Crystal, Symmetry, Theory, Remark, Result
As1 B1 Ga1 Sb1, P3m1, PBE, -, unit cell volume (Z = 3) 255.0 Å³
In4Se3 (tetraindium triselenide), Pnnm, r2SCAN+rVV10, -, unit cell volume 777.8 Å³; number of formula units Z 4
Cs2 Na2 Ni1 Pd1 Se4, Pmm2, r2SCAN, -, unit cell volume (10 atoms) 287.4 Å³
PbCdS2, P3m1, LDA, -, unit cell volume 113.1 Å³; number of formula units Z 1
Ag1 Au2 Ni3 Sn2, Amm2, PBEsol, -, cell volume V (Z = 2) 248.4 Å³; volume per atom 15.53 Å³
S1 Se1 Zr1, Pmn21, r2SCAN+rVV10, -, cell volume (Z = 4) 297.0 Å³
Cr2B (dichromium boride), I4/mcm, PBEsol, -, volume of the unit cell 109.5 Å³; number of atoms in the cell 12; volume per atom 9.125 Å³
Pb1 S1 Se1, Ima2, TPSS, -, unit-cell volume (12 atoms) 304.2 Å³
Al1 As2 Ga1, P3m1, PET-OMat-S (machine-learned potential), -, conventional cell volume 94.68 Å³; number of atoms in the cell 4; volume per atom 23.67 Å³
L21 Ru2TiGe, -, r2SCAN0, -, unit-cell volume 215.2 Å³; number of atoms in the cell 16
Al4 Ga2 Ge1 La4 Sn1, Imm2, LDA, -, volume of the conventional unit cell 563.6 Å³; number of formula units Z 2
Sr2Bi3, Immm, PET-MAD-S 1.6 (machine-learned potential), -, unit cell volume (Z = 2) 357.8 Å³
Ca2 O4 Pd1, Cmmm, AM05, -, cell volume 199.6 Å³; number of atoms in the cell 14
C1 Ge2 Sn7, R3m, r2SCAN, -, unit cell volume (hexagonal axes) 863.3 Å³; number of atoms in the cell 30
Ge5 S3 Se3 Sn1, Cm, PET-OMat-S (machine-learned potential), -, cell volume (Z = 2) 559.5 Å³; volume per atom 23.31 Å³
Ag1 Co7 Nb3 Ti1, R3m, PBEsol, -, "unit cell volume (hexagonal axes, Z = 3) 458.8 Å³; volume per atom 12.75 Å³"
B1 In2 La1 Ru2, P4/mmm, PBEsol, -, unit cell volume (Z = 1) 109.6 Å³
Cd2 Mg1 S2 Te2 Zn1, Cmm2, HSE06, -, volume of the conventional unit cell 447.0 Å³; number of atoms in the cell 16
CaSnBi2O8, Cmm2, r2SCAN, -, conventional cell volume 329.1 Å³; number of formula units Z 2
Hg4 Mg1 O5, R3m, AM05, -, unit cell volume (hexagonal axes) 490.1 Å³; number of formula units Z 3
Fe4 Ge1 Si3, Im-3m, HSE06, -, conventional cell volume (16 atoms) 165.2 Å³
Pt5 Rh3, I-4m2, r2SCAN, -, conventional cell volume 235.9 Å³; number of atoms in the cell 16; volume per atom 14.75 Å³
Cr1 Ni4 Pd2 Pt1, P4/mmm, PBEsol, not the ground state, cell volume V 97.93 Å³; number of atoms in the cell 8; volume per atom 12.24 Å³
Mn1 O7 P2 Ra1, P-1, r2SCAN+U, -, cell volume 306.9 Å³; number of atoms in the cell 22
Ge (germanium), -, LDA, -, unit cell volume 182.1 Å³; number of atoms in the cell 8
K1 O1 Rb1, R-3m, r2SCAN+rVV10, -, "unit cell volume (hexagonal axes, Z = 6) 445.9 Å³"
O3 Sr2 Zn1, C2/c, PET-OMat-S (machine-learned potential), -, volume of the conventional unit cell 754.9 Å³; number of formula units Z 8
LiNb2O5, P-1, r2SCAN, -, cell volume (16 atoms) 183.2 Å³; volume per atom 11.45 Å³
Ge2 Pt3, Pnma, LDA, -, conventional cell volume (40 atoms) 622.8 Å³; volume per atom 15.57 Å³
PbSeO4 (lead(II) selenate), C2/c, SevenNet-l3i5 (machine-learned potential), -, conventional cell volume (Z = 4) 397.6 Å³; volume per atom 16.57 Å³
Co1 Fe1 Pt1, I4mm, PBE, -, conventional cell volume (6 atoms) 78.24 Å³
Al1 Cu1 Ge2 Li4, I-42d, PBE, -, unit cell volume (Z = 4) 457.3 Å³